Task: estimate the DFT (LDA) result for Ca2Ge4Se3S3 (P2/m) (on the lattice of Ca2Sn4Se3S3).
Answer: hole mass (harmonic mean over directions) 0.283 m_e

Task: estimate the DFT (r2SCAN) result for tetragonal Ca2GaNbO6 (#87) (remark: doubtful).
Answer: hole mass (harmonic mean over directions) 2.056 m_e

Q: What does DFT (r2SCAN) give for monoclinic AlGa2P2Sb (#8) (remark: doubtful)?
A: The hole mass (harmonic mean over directions) is 0.214 m_e.

Task: estimate the mBJ result for orthorhombic Mg3P2O8 (#64) (remark: doubtful).
Answer: hole mass (harmonic mean over directions) 3.247 m_e

Q: What does mBEEF give for orthorhombic C4H16Cl6N2Pt (#71) (uniaxial [100] strain of -0.8%) (remark: doubtful)?
A: The hole mass (harmonic mean over directions) is 5.038 m_e.

Task: estimate the DFT (LDA) result for cubic LiLuPdSn (#216).
Answer: hole mass (harmonic mean over directions) 0.246 m_e, shear modulus (Hill average) 58.40 GPa, Young's modulus (Hill average) 148.2 GPa, elastic constant C11 153.1 GPa and elastic constant C12 83.35 GPa

Q: What does DFT (LDA) give for triclinic C12H12N2Te2 (#2) (P = 8 GPa)?
A: The hole mass (harmonic mean over directions) is 0.695 m_e.

Task: estimate the DFT-PBEsol result for cubic Mg2RuH6 (#225) (P = 3 GPa) (remark: doubtful).
Answer: hole mass (harmonic mean over directions) 8.423 m_e